Calculations on FeCoPtNi in Pmmm with optB88-vdW yield a cell volume of 49.75 Å³ and a number of formula units Z of 1.
Calculations on dinickel boride in I4/mcm with r2SCAN-L yield a volume of the conventional unit cell of 104.5 Å³, a number of atoms in the cell of 12 and a volume per atom of 8.710 Å³.
Calculations on Th$_{7}$Rh$_{3}$ in P6$_{3}$mc with rev-vdW-DF2 yield a unit cell volume (Z = 2) of 539.2 Å³ and a volume per atom of 26.96 Å³.
With PET-MAD-S 1.6 (machine-learned potential), we obtain for NaCdAs in F-43m a conventional cell volume (Z = 4) of 278.1 Å³.
Calculations on Li2CdSnTe4 in I-42m with DFT-r2SCAN yield a unit cell volume (16 atoms) of 527.9 Å³.
Calculations on TaIr$_{2}$In in I4/mmm with OFR2 yield a unit cell volume (8 atoms) of 128.4 Å³.
With MACE-MPA-0 (machine-learned potential), we obtain for MgZr$_{7}$ in Immm a unit-cell volume of 373.5 Å³ and a number of atoms in the cell of 16.
Calculations on NaO₈S₂Sc in #143 with r2SCAN+rVV10 yield a volume of the unit cell of 175.0 Å³ and a number of atoms in the cell of 12.
Calculations on CsRaBiTeO6 in P42/mmc with DFT-r2SCAN yield a volume of the unit cell (20 atoms) of 321.2 Å³.
Calculations on AuBGeO$_{4}$ in I-4 with DFT-PBEsol yield a volume of the unit cell of 168.2 Å³ and a number of formula units Z of 2.
With DFT-r2SCAN, we obtain for HfSn$_{2}$SiO$_{8}$ in Immm a unit cell volume (Z = 2) of 267.2 Å³ and a volume per atom of 11.13 Å³.
Calculations on MgTaRu2 in P4/mmm with HISS+SOC yield a volume of the conventional unit cell of 60.44 Å³, a number of formula units Z of 1 and a volume per atom of 15.11 Å³.
Calculations on YScN2 in P4/mmm with DFT-r2SCAN yield a volume of the conventional unit cell (Z = 1) of 52.52 Å³ and a volume per atom of 13.13 Å³.
With rSCAN, we obtain for Pt$_{3}$Mg in Pm-3m a volume of the unit cell of 60.99 Å³, a number of atoms in the cell of 4 and a volume per atom of 15.25 Å³.
Calculations on La4TeSe3At4 in Cm with PET-MAD-S 1.6+D3(BJ) (machine-learned potential) yield a volume of the conventional unit cell of 950.6 Å³ and a number of atoms in the cell of 24.
With DFT-r2SCAN, we obtain for TlW$_{2}$O$_{6}$ in Cmmm a volume of the unit cell of 263.2 Å³, a number of atoms in the cell of 18 and a volume per atom of 14.62 Å³.
With DFT-HSE06, we obtain for SrSnO3 in R-3 a cell volume (hexagonal axes, Z = 6) of 441.7 Å³.
With DFT-r2SCAN, we obtain for MnNb$_{35}$N$_{18}$ in P1 a volume of the unit cell (Z = 1) of 724.7 Å³.
With r2SCAN+rVV10, we obtain for C22H24N4O8 in P-1 a unit cell volume (58 atoms) of 508.7 Å³.
Calculations on potassium hydrogen carbonate in P2$_{1}$/c with r2SCAN+rVV10 yield a cell volume V of 291.4 Å³ and a number of formula units Z of 4.
Calculations on CsPO$_{2}$ in P3$_{1}$21 with DFT-r2SCAN yield a volume of the unit cell of 279.0 Å³ and a number of formula units Z of 3.
Calculations on AgBi$_{6}$Zr$_{6}$S$_{19}$Cl$_{5}$ in P2$_{1}$/m with r2SCAN+rVV10 yield a unit cell volume (Z = 2) of 1832 Å³.
With r2SCAN+rVV10, we obtain for Hg2Cd3 in P-3m1 a cell volume V of 110.6 Å³, a number of atoms in the cell of 5 and a volume per atom of 22.13 Å³.
With MACE-MPA-0+D3(BJ) (machine-learned potential), we obtain for Hg$_{3}$S$_{2}$Se in C2 a unit cell volume (Z = 2) of 298.0 Å³ and a volume per atom of 24.84 Å³.